DFT results

With HSE06, we obtain for PbGe3 (R3m) a unit cell volume (hexagonal axes) of 653.5 Å³, a number of formula units Z of 6 and a volume per atom of 27.23 Å³.
Calculations on HfTaF6 (Fm-3m) with WC (remark: doubtful: a missing or small moment may come from starting with too little spin, or none) yield a unit cell volume of 553.0 Å³ and a number of atoms in the cell of 32.
With SCAN+rVV10, we obtain for CaTiZnGa (F-43m) a unit cell volume (16 atoms) of 306.4 Å³.
Calculations on hexagonal vanadium diboride with LDA yield a unit cell volume of 22.45 Å³ and a number of formula units Z of 1.
With PET-OMat-S (machine-learned potential), we obtain for Ti2ZrVGe2Si6 (C222) a unit cell volume of 359.3 Å³ and a number of atoms in the cell of 24.
Calculations on SrNiCl6 (R-3m) with HSE06 (remark: doubtful: it relaxed to a cell whose proportions differ from the given one's by over 8%) yield a unit cell volume (hexagonal axes, Z = 3) of 697.8 Å³.
Calculations on LaMgAgIn (F-43m) with r²SCAN yield a unit cell volume (16 atoms) of 399.4 Å³ and a volume per atom of 24.96 Å³.
With r2SCAN+rVV10, we obtain for LiSc6RhBr12 (R-3) a unit cell volume (hexagonal axes, Z = 3) of 1572 Å³ and a volume per atom of 26.20 Å³.
With r2SCAN+U, we obtain for Cu3GeTa3O11 (R-3c) a unit cell volume (hexagonal axes) of 1202 Å³ and a number of formula units Z of 6.
Calculations on Mg3HfCo8 (P3m1) with MACE-MPA-0 (machine-learned potential) yield a unit cell volume (12 atoms) of 160.1 Å³.
Calculations on TaRuC2 (P-6) with MACE-MPA-0 (machine-learned potential) yield a unit cell volume of 135.4 Å³, a number of atoms in the cell of 12 and a volume per atom of 11.28 Å³.
Calculations on GeSi2 (Imma) with LDA yield a unit cell volume (Z = 4) of 247.9 Å³.
With r²SCAN, we obtain for RhCo3Ag3Pt (P-4m2) a unit cell volume (8 atoms) of 116.0 Å³ and a volume per atom of 14.50 Å³.
Calculations on Ca3Sc2HfO9 (P-3m1) with PBEsol yield a unit cell volume of 201.9 Å³, a number of atoms in the cell of 15 and a volume per atom of 13.46 Å³.
With LDA, we obtain for Hf4TaC5 (I4/mmm) a unit cell volume (20 atoms) of 234.6 Å³.
Calculations on Cs2RbTlF4 (P2/m) with r²SCAN yield a unit cell volume (Z = 1) of 195.4 Å³.
Calculations on high-temperature monoclinic bismuth phosphate with r2SCAN+D4 yield a unit cell volume of 160.2 Å³, a number of atoms in the cell of 12 and a volume per atom of 13.35 Å³.
Calculations on double perovskite cesium silver indium bromide (Fm-3m) with optB88-vdW yield a unit cell volume (Z = 4) of 1378 Å³.
With LDA, we obtain for In2Ga2SSe3 (P3m1) a unit cell volume of 201.5 Å³ and a number of formula units Z of 1.
Calculations on FeCo3N (R-3m) with r²SCAN yield a unit cell volume (hexagonal axes) of 154.5 Å³ and a number of formula units Z of 3.
With MACE-MPA-0 (machine-learned potential), we obtain for BaCaTi2O6 (P4/mmm) a unit cell volume of 124.2 Å³ and a number of atoms in the cell of 10.
With r²SCAN, we obtain for SrZnO2 (Pnma) a unit cell volume of 221.2 Å³ and a number of formula units Z of 4.
With r²SCAN, we obtain for CoRhSb4 (Pc) a unit cell volume (12 atoms) of 253.7 Å³.
Calculations on DyPtIn (P-62m) with r²SCAN yield a unit cell volume (Z = 3) of 193.4 Å³.
Calculations on C14H18Ag2Cl4N2 (C2/m) with MACE-MPA-0+D3(BJ) (machine-learned potential) yield a unit cell volume (Z = 2) of 882.7 Å³.
Calculations on ZrCuAl2 (P4/nmm) with PET-OMat-S (machine-learned potential) yield a unit cell volume (Z = 2) of 134.0 Å³.
With PBE, we obtain for Pb2ZrTiO6 (I4/m) a unit cell volume (20 atoms) of 268.6 Å³.
With r²SCAN, we obtain for AuAg12In3 (Pmmm) a unit cell volume of 290.0 Å³ and a number of formula units Z of 1.
Calculations on RbTaS3 (Cmc2_1) with r2SCAN+rVV10 yield a unit cell volume (Z = 4) of 514.8 Å³.
Calculations on SrSn2 (P4332) with PBE yield a unit cell volume of 426.0 Å³, a number of formula units Z of 4 and a volume per atom of 35.50 Å³.
With PBEsol, we obtain for W2RuAg (P4/mmm) a unit cell volume (Z = 1) of 60.18 Å³ and a volume per atom of 15.05 Å³.
Calculations on Al5Sb3O3 (Pmm2) with SCAN yield a unit cell volume of 248.0 Å³, a number of formula units Z of 1 and a volume per atom of 22.54 Å³.